formula	space group	system	method	remark	result	measured
tetragonal LaZnPO	P4/nmm	-	HSE06	-	calculated electronic band gap 1.41 eV	band gap 1.5 eV (approximate)
GaSe	-	two-dimensional crystal, bilayer, parallel stacking, Se over Se	HSE06+D3	-	lattice parameter along the a axis 3.766 Å; nearest-neighbor distance averaged over all atoms 2.453 Å; thickness d from the bottommost to the topmost atom 13.50 Å; interlayer separation d (center to center) 8.750 Å	-
monoclinic CsNb(PO$_4$)$_2$	C2/m	-	r2SCAN	-	convex hull distance ΔE$_{hull}$ 0.0 meV per atom; atomisation energy per atom 5.67 eV atom⁻¹; mass per unit volume 3.40 g/cm^3	-
rhombohedral MnSc$_3$S$_6$	R3	-	r2SCAN	-	Mn 3d partial density of states at the Fermi level per eV per Mn atom 1.08; Sc 3d partial density of states at the Fermi level per eV per Sc atom 0.16; S 3p partial density of states at the Fermi level per eV per S atom 0.39	-
tetragonal Ca$_2$Pd$_4$Sn$_3$Ge	P$\bar{4}$m2	-	r2SCAN	-	4s-projected electron count per Ge site in the occupied bands 1.6; germanium 4s band centre (filled states only, Fermi level at zero) -8.49 eV; 4p-projected electron count per Ge site in the occupied bands 3.0; germanium 4p band centre (filled states only, Fermi level at zero) -3.05 eV	-
orthorhombic Pd$_{14}$CuTe	Amm2	-	r2SCAN	-	zz component of the Cu electric-field-gradient tensor in its principal axis system 4.08 ×10²¹ V/m²; η of the EFG at Cu 0.10; modulus of the copper nuclear quadrupole coupling e²Qq/h 21.7 MHz; highest Cu NQR frequency 10.9 MHz; zz component of the Te electric-field-gradient tensor in its principal axis system -3.23 ×10²¹ V/m²; η of the EFG at Te 0.72	-
NbIr$_3$(111) [Pm$\bar{3}$m] on Nb$_2$AlC(0001) [P6$_3$/mmc]	-	-	r2SCAN+rVV10	-	work per unit area to separate the interface into two free surfaces 5.78 J/m2; shortest distance across the interface 2.54 Å; contact potential 0.596 eV	-
orthorhombic Sr$_3$ZnIn	Cmcm	-	r2SCAN	-	net spin moment 0.00 Bohr magnetons per atom	-
tetragonal ZnIn$_2$SnP$_4$	I$\bar{4}$2m	free carriers (electrons)	HSE06 + SOC	-	peak τ-scaled power factor σS²/τ at 300 K under the constraint abs(S) ≥ 100 μV K⁻¹ 1.2 ×10¹⁰ W/(m K² s); peak τ-scaled power factor σS²/τ at 600 K under the constraint abs(S) ≥ 100 μV K⁻¹ 5.4 ×10¹⁰ W/(m K² s)	-
hexagonal Ta$_2$V$_3$Pt	P6$_3$/mmc	-	r2SCAN	-	modulus of rigidity (G) 103 GPa; Young's modulus (Y) 270 GPa; transverse contraction ratio 0.31; mass per unit volume 13 g/cm^3; bulk modulus B 234 GPa; universal elastic anisotropy index 0.06	-
monoclinic HfO$_2$	-	copper atom occupying a hafnium lattice site (CuHf)	r2SCAN with HSE06 band edges	further charges may be stable	(−/2−) double acceptor level above the valence band 1.88 eV; (−/2−) double acceptor level below the conduction band 3.81 eV; (2−/3−) triple acceptor level above the valence band 4.06 eV; (2−/3−) triple acceptor level below the conduction band 1.63 eV	-
tetragonal V$_4$WIr$_5$	P4/mmm	-	rMS-RPBEl	-	density of electronic states g(E) within roughly 0.2 eV on either side of the Fermi level 0.935 states/eV per atom	-
NaMnCm3Ti3O12	P1	-	r2SCAN+U	-	ΔH$_f$ -3.25 eV atom⁻¹	-
tetragonal Ca$_2$Cu$_3$ZnP$_4$	P$\bar{4}$m2	-	r2SCAN	metallic, and in good metals electrons carry most of the heat	bulk-to-shear modulus ratio 2.29; longitudinal acoustic velocity 5.61 km/s; transverse speed of sound 2.95 km/s; average speed of sound 3.30 km/s; Θ$_D$ 387 K; theoretical minimum κ$_L$ 1.0 W/(m·K)	-
orthorhombic Nb$_3$SiC	Cmcm	-	r2SCAN	-	atomic volume 14.4 Å³/atom	-
cubic BaVO$_3$	-	uniaxial strain ε = +3% along [111]	LDA	-	density of electronic states g(E) within roughly 0.2 eV on either side of the Fermi level 0.347 states/eV per atom	-